BaCa$_{2}$PdO$_{5}$ [Immm] was studied in DFT (r2SCAN), where its interband transition threshold equals 1.10 eV, its solar energy absorption of an opaque layer equals 79 %, its light transmittance τ$_{v}$ of a 10 nm layer equals 85 %, its width of the energy range where the principal components of Re ε differ in sign equals 0.00 eV and its average interband contribution to Im(ε) in the 800–2500 nm range equals 1.6.
Within hybrid DFT (HSE06), Ba$_{2}$SeH$_{2}$ [P$\bar{3}$m1] (at 4 gigapascals) is found to have a theoretical E$_{g}$^dir of 3.068 eV.
a Fe(110) coating on Y$_{2}$SiO$_{5}$(001) (X2 oxyorthosilicate type) was studied in r²SCAN+rVV10 with HSE06 band edges, where its electron Schottky barrier equals 2.90 eV.
La$_{2}$Ag$_{3}$Au$_{2}$ [C2/m] was studied in DFT (r2SCAN), where its Fermi-level DOS including spin-orbit effects equals 0.57 per eV per atom.
monoclinic ZrO$_{2}$(11$\bar{1}$) on top of YTaO$_{4}$(11$\bar{1}$) was studied in r²SCAN+rVV10, where its work of separation (WoS) equals 2.25 J/m^2, its smallest cross-interface atomic separation equals 1.91 angstrom and its dipole-induced potential shift at the interface equals -0.182 eV.
Within DFT (r2SCAN), Co$_{3}$Ni$_{2}$Ir$_{3}$ [C2/m] is found to have a shear modulus of elasticity of 111 GPa, a modulus of elasticity in tension of 286 GPa, a ν of 0.28, a calculated density of 14.7 g/cm³, a modulus of hydrostatic compression of 220 GPa and an A$_{U}$ of 1.0.
Within r²SCAN+rVV10, a neutral Ge vacancy in Ge4Te3Se [R3m] (site 9b at 0.16 0.84 0.33, Ge-rich) is found to have a defect formation energy (no ionic relaxation) of 0.32 eV and a total magnetic moment change ΔM of 0.0 Bohr magnetons.
Within r²SCAN+rVV10, C32H22F2N6NiS4 [P-1] is found to have an effective mass of electrons of 21.00 m_0.
Within DFT (r2SCAN), La4CoNi [P21/m] is found to have a spectral reflectance R(λ) at 450 nm of 56 %, a spectral reflectance R(λ) at 550 nm of 58 %, a spectral reflectance R(λ) at 633 nm of 59 % and a spectral reflectance R(λ) at 650 nm of 60 %.
Within r²SCAN+rVV10, Ni(001) on BeO(11−20) (wurtzite structure) (remark: this method failed a lab check: a work of adhesion's change between two substrates) is found to have an interfacial cleavage energy of 1.14 J/m^2, a metal–substrate work of adhesion W$_{a}$ (not exceeding 2σ_metal) of 1.14 J/m^2 and an equilibrium contact angle of 128 °. Measurements on Ni on BeO find a work of adhesion of 0.965 J/m² (liquid metal, sessile drop).
Within DFT (r2SCAN), FeCrN$_{2}$ [I$\bar{4}$2d] is found to have a logarithmic derivative of the magnetic moment with respect to volume of 0.76 and a modulus of hydrostatic compression of 193 GPa.
Within r²SCAN+U, kieserite-type NiSeO$_{4}$·H$_{2}$O (calculated at 300 K) is found to have a phonon frequency below which 50% of the heat is carried of 59 1/cm and a phonon frequency below which 90% of the heat is carried of 154 1/cm.
Ca$_{2}$Pt$_{2}$Al$_{3}$ [C2/m] was studied in DFT (r2SCAN), where its C$_{44}$ equals 80.1 GPa, its C$_{55}$ equals 47.0 GPa, its C$_{66}$ equals 36.8 GPa, its C$_{15}$ equals -4.1 GPa, its C$_{25}$ equals -2.0 GPa and its C$_{35}$ equals 39.2 GPa.
Within r²SCAN+rVV10, Cd7ZnTe8 [F-43m] is found to have a frequency of the highest phonon mode of 174 1/cm, a highest long-wavelength LO phonon frequency ω$_{LO}$ of 174 1/cm, an average phonon frequency ⟨ω⟩ of 104 1/cm, a Debye temperature θ$_{D}$ from the average phonon frequency of 200 K, a widest phononic band gap of 7 1/cm and an E$_{ZPE}$ of 19.3 meV/atom.
Ba2NdPaO6 [Fm-3m] was studied in DFT (r2SCAN), where its electron density-of-states effective mass equals 39 m_0, its conduction-band effective DOS at room temperature equals 6.1e+21 per cm³, its energy of the next conduction band above the lowest one equals 0.27 eV, its effective mass of holes equals 0.93 m_0, its DOS effective mass m*$_{DOS}$ (holes) equals 12 m_0 and its N$_{v}$ at room temperature equals 1.1e+21 per cm³.
A Sb antisite on the Ba site in BaSbO(BO$_{3}$) [Pnma] (growth conditions giving the lowest defect formation energy) was studied in r²SCAN with HSE06 band edges, where its formation energy with the Fermi level at midgap equals 0.77 eV.
Within r²SCAN+rVV10 with HSE06 band edges, a Sb-for-Ge substitution in Cu$_{2}$ZnGeTe$_{3}$S [Cm] (growth conditions giving the lowest defect formation energy) (remark: further charges may be stable) is found to have a formation energy with the Fermi level at midgap of 1.03 eV.
Co2Al3 [P-3m1] was studied in DFT (r2SCAN) (remark: the magnetic order is undecided), where its largest local moment equals 0.54 Bohr magnetons, its saturation magnetization equals 0.18 T, its magnitude of the spin polarization at the Fermi level equals 35 % and its min(E$_{non}$-FM) − E$_{FM}$ equals 3 meV per magnetic atom.
Within r²SCAN with spin–orbit coupling, CrGeON [P4/mmm] is found to have a Cr orbital magnetic moment (spin quantization axis along a) of -0.025 Bohr magnetons.
inverse perovskite Sr$_{3}$GeO [Pnma] was studied in r²SCAN with spin–orbit coupling (remark: The undoped crystal's own electrons and holes change the coefficient by 10 μV/K or more up to 10¹⁸ per cm³ at 600 K and up to 10¹⁹ at 900 K, and the second set's often at heavier doping and lower temperature too. Those values hang on the gap, and on giving electrons and holes the same relaxation time. r2SCAN usually makes a gap too narrow. HSE06 gives these bands a gap of 0.70 eV), where its undoped conductivity σ along lattice vector c divided by scattering time τ at 600 K equals 0.018 ×10¹⁸ per Ω m s and its undoped conductivity σ along lattice vector c divided by scattering time τ at 900 K equals 0.21 ×10¹⁸ per Ω m s.
Within the study of a defect (r²SCAN, along one configuration coordinate), a Mn-for-Si substitution in α-silicon nitride is found to have a full width at half-maximum (FWHM) of the defect-related PL band at room temperature of 0.66 eV and a total Huang-Rhys (HR) factor of the defect centre of 8.7.
Within r²SCAN shifted to the HSE06 gap, LaAgSbF [P4/nmm] is found to have a zero-frequency electronic refractive index of 4.13, an electronic dielectric constant of 17.1, an index of refraction at 589 nm of 4.42, a birefringence in the long-wavelength limit of 1.021, a Δn at 589 nm of 0.705 and a direct absorption onset at α = 1 μm⁻¹ of 0.26 eV.
Within DFT (r2SCAN), MgAg$_{2}$Sb [P4/mmm] is found to have an EFG V$_{zz}$ (Mg) of -0.20 ×10²¹ V/m², a η$_{Q}$(Mg) of 0.00, a Mg quadrupolar coupling constant C$_{Q}$ (absolute value) of 0.984 MHz, a Mg NQR frequency ν$_{NQR}$ (highest line) of 0.295 MHz, an EFG V$_{zz}$ (Ag) of -1.21 ×10²¹ V/m² and a η$_{Q}$(Ag) of 0.14.
Within DFT (r2SCAN), Ag3Au2In2 [C2/m] is found to have a Fermi-level DOS including spin-orbit effects of 0.28 per eV per atom.